Simulation summary

## SnZn₂Ag₂ (#127), (100) surface plane, 11.7 Å thick film
HSE06 results
remark: doubtful
density of states within about 0.2 eV of the Fermi level: 0.211 states/eV per atom

## Nb₂MgS₄ (#58), neutral missing Mg atom, magnesium-rich environment
r2SCAN results
unrelaxed formation energy: 1.41 eV
change of net moment: 0.0 μB

## Rb2MgCdF6 (Fm-3m)
HSE06+BSE results
binding energy of the lowest direct exciton: 1.661 eV
energy of the lowest bright exciton: 6.020 eV
refractive index at 589 nm with excitons: 1.554

## CsTl2Sb2Cl9 (P-3m1)
r2SCAN+rVV10 results
electron effective mass: 0.76 m_e

## Rh₃Hf₂Ca (#123), (100) surface plane, outermost layer 3 Rh, subsurface CaHf₂
r2SCAN results
work function: 3.96 eV

## BiSr₄AsO (#107)
r2SCAN+rVV10 results
rms displacement at 298 K (Sr, c): 0.111 Å
rms displacement at 298 K (Sr, perpendicular to c): 0.112 Å
rms displacement at 298 K (Bi, c): 0.088 Å
rms displacement at 298 K (Bi, perpendicular to c): 0.102 Å
rms displacement at 298 K (As, c): 0.092 Å
rms displacement at 298 K (As, perpendicular to c): 0.106 Å

## AgCN₄H₄ (#2)
r2SCAN+rVV10 results
isochoric specific heat at 298 K: 0.650 J/(g K)

## SnRa₂ (#225), neutral Sn on the Ra site, 24 atoms per supercell
r2SCAN results
mean outward shift of the defect site's first shell of neighbours: -0.065 Å
largest shift of a host atom: 0.142 Å

## Mn₂CAs₂O₂ (#12)
HSE06 results
largest spin moment on one atom: 4.420 μB

## Ca2PdAuAl4 (Amm2)
r2SCAN results
states at Fermi level with spin-orbit coupling: 0.37 per eV per atom

## Zn₄P₆N₁₂Se (#217), 300 K
r2SCAN results
isotopically pure lattice thermal conductivity: 26 W/(m K)
isochoric heat capacity: 2.06 MJ/(m³ K)
cubic forces at classical thermal displacements percent of harmonic: 12

## AmAgBaSe₃ (#63)
r2SCAN+rVV10 results
nearest neighbours (Ag–Se): 2.62 Å
nearest neighbours (Am–Se): 2.92 Å
nearest neighbours (Ba–Se): 3.23 Å

## Zn₂AgBO₄ (#121)
HSE06, with r2SCAN's spin-orbit correction results
theoretical band gap in the photodiode: 2.05 eV

## amorphous Sn29In28Zr25Ga18 oxide
r2SCAN+rVV10 results
remark: a learned potential made the glass
Cahill-Pohl minimum thermal conductivity at 300 K: 0.98 W/(m K)
Cahill-Pohl minimum thermal conductivity at high temperature: 1.1 W/(m K)
longitudinal speed of sound: 5.33 km/s
transverse speed of sound: 2.75 km/s

## Cu2InAlSe3S (P1), at 300 K
r2SCAN results
lattice thermal conductivity within one 100 nm grain (a): 2.1 W/(m K)
lattice thermal conductivity within one 100 nm grain (b): 2.0 W/(m K)
lattice thermal conductivity within one 100 nm grain (c): 2.0 W/(m K)

## ScFe6Ge4 (R-3m)
r2SCAN results
rms displacement at 298 K (Sc, c): 0.068 Å
rms displacement at 298 K (Sc, perpendicular to c): 0.081 Å
rms displacement at 298 K (Fe, c): 0.082 Å
rms displacement at 298 K (Fe, perpendicular to c): 0.071 Å
rms displacement at 298 K (Ge, c): 0.065 Å
rms displacement at 298 K (Ge, perpendicular to c): 0.080 Å

## Al₂In₂Ba₃ (#12)
r2SCAN results
states at the Fermi level per eV per atom of its element (Ba 5d): 0.48
states at the Fermi level per eV per atom of its element (In 5s): 0.022
states at the Fermi level per eV per atom of its element (In 5p): 0.64
states at the Fermi level per eV per atom of its element (Al 3p): 0.36

## Ca4PNSe (Cmcm), holes
HSE06+SOC results
highest power factor over relaxation time (300 K): 6.0 ×10¹⁰ W/(m K² s)
highest power factor over relaxation time (600 K): 20 ×10¹⁰ W/(m K² s)
highest power factor over relaxation time (900 K): 37 ×10¹⁰ W/(m K² s)

## Ir₂SiO₇ (#15)
r2SCAN results
density: 9.05 g/cm³
energy above competing phases: 138 meV/atom
cohesive energy: 5.22 eV/atom
states at Fermi level: 0.20 per eV per atom

## C (0001) [P6₃/mmc]/HfS₂ (0001) [P3̄m1] interface
r2SCAN+rVV10 results
remark: this method failed a lab check: work of separation
work of separation: 0.35 J/m²

## TaNbAs4 (P2/c), 2 + 2 superlattice
MACE-MPA-0 (machine-learned potential) results
formation energy: -0.52 eV/atom

## Ru₄WTa₅ (#123), (110) surface plane, 9.0 Å thick film
SOGGA results
work function: 4.64 eV

## film of Ni₃S₂ (101̄1) [R32] on MoS₂ (0001) [R3m]
r2SCAN+rVV10 with HSE06 band edges results
remark: this method failed a lab check: a barrier's change between two metals on one substrate
electron barrier: 0.549 eV
hole barrier: 0.862 eV

## LiZnBO3 (Cc), temperature: 300, grain: 20, mass of: Zn, mass: 9.0
Boltzmann equation in r2SCAN, with Zn's mass set to 9 results
mean lattice thermal conductivity at 300 K by the Boltzmann equation in r2SCAN, with one element's mass changed: 6.60 W/(m K)
lattice thermal conductivity in its best direction at 300 K by the Boltzmann equation in r2SCAN, with one element's mass changed: 8.49 W/(m K)
lattice thermal conductivity in its worst direction at 300 K by the Boltzmann equation in r2SCAN, with one element's mass changed: 4.43 W/(m K)
ratio of the best direction's lattice thermal conductivity to the worst's at 300 K by the Boltzmann equation in r2SCAN, with one element's mass changed: 1.92
mean lattice thermal conductivity with one isotope of each element at 300 K by the Boltzmann equation in r2SCAN, with one element's mass changed: 6.68 W/(m K)
mean width of the phonons, as a share of their frequency, at 300 K by the Boltzmann equation in r2SCAN, with one element's mass changed: 3.31 %